Simulation summary

According to r²SCAN, BaSrCr2O8 (space group R-3) (remark: without LO-TO splitting) has an ω_max(Γ) of 959 1/cm.

According to r2SCAN+rVV10, Mg2CdSe3 (space group Cc) (at 300 K) has a phonon frequency below which 50% of the heat is carried of 31 1/cm and a phonon frequency below which 90% of the heat is carried of 87 1/cm.

According to r2SCAN+U and HSE06, TbCrO4 (space group I4_122) (remark: signs depend on the cell's orientation) has an e14 of -0.14 C m⁻².

At the r2SCAN+SOC level, Cs2RbTlPd2S4 (space group Cm) (sheared by +1.12% between the [001] and [010] axes) shows a calculated lowest direct band-gap energy E_dir of 1.508 eV.

At the r²SCAN level, Mn2Pd8S (space group P4/mmm) shows a reflectance at 450 nm of 58 %, a reflectance at 550 nm of 56 %, a reflectance at 633 nm of 56 % and a reflectance at 650 nm of 56 %.

At the PBEsol+D3(BJ) level, Rb4SiCN4 (space group C2/m) shows a calculated lowest direct band-gap energy E_dir of 1.060 eV.

At the r²SCAN level, the (001) Y3Pd2Si3 surface (space group Cmcm) (outermost layer YSi, subsurface Y) shows a work function φ of 3.38 eV.

According to HSE, a (010) film of AgCo2NiF8 (about 10 Å thick (on the ordered crystal's own axes)) (remark: not the ground state) has a net spin moment of 0.75 μB per atom.

At the r2SCAN+rVV10 level, FrFe2Se3 (space group Cmcm) shows an effective hole mass along the crystallographic c axis of 1.7 m_e, a hole mass along the b-axis of 6.9 m_e and an effective mass of holes in the a direction of 7.1 m_e.

According to HSE, the point defect P_i in chalcopyrite CdGeP2 (space group I-42d) has a (1+/0) defect level above the top of the valence band of 0.91 eV, a (1+/0) defect level below the bottom of the conduction band of 0.76 eV, a (0/1-) defect level above the top of the valence band of 1.18 eV and a (0/1-) defect level below the bottom of the conduction band of 0.49 eV.

According to PET-OMat-S (machine-learned potential), NbNi2Al (space group P4/mmm) (on the lattice of NbPd2Al) has a B_0 of 83 GPa.

According to r2SCAN shifted to the HSE06 gap, Ba5Hf2N6 (space group P-1) has a calculated absorption onset energy minus bandgap of 0.28 eV, an optical absorption edge at 10 μm⁻¹ (direct transitions only) of 3.11 eV, an optical absorption coefficient for vertical transitions at a wavelength of 589 nm of 0.00 per μm and a η_max of an ideal 0.5 μm thick solar cell (direct transitions only) of 8.7 %.

At the r2SCAN+U level, ZnFeSi4O10 (space group P4/ncc) shows an occupation n_2p per O atom of 5.2 and an occupied O 2p band centre relative to the VBM of -4.08 eV.

According to r²SCAN, In2SnSiP4 (space group Fmm2) (evaluated at temperature T = 300 K) (remark: metallic, and in good metals electrons carry most of the heat; the lattice part leaves out scattering by electrons, so may be too high) has a κ_L along a of 9.1 W/m-K, a b-direction phonon thermal conductivity k_ph of 8.7 W/m-K and a c-axis phonon thermal conductivity k_ph of 6.9 W/m-K.

At the r2SCAN+rVV10 level, alpha-C2H2O4 shows a shear modulus μ of 18.1 GPa, an E-modulus of 43.2 GPa, a Poisson's ratio of 0.19, a ρ_calc of 2.08 g/cm^3, a bulk modulus of elasticity of 23.3 GPa and an elastic anisotropy index Aᵁ of 1.6.

According to r²SCAN, anti-Ruddlesden–Popper Ca4As2O (space group I4/mmm) (+1.5% biaxial strain parallel to (100)) has an effective mass of electrons of 0.30 m_e.